Simulation summary

compound, symmetry, theory, cell volume [Å³], number of formula units Z, volume per atom [Å³]
TiW3N4, "Pm-3m, no. 221", r²SCAN, 80.16, 1, 10.02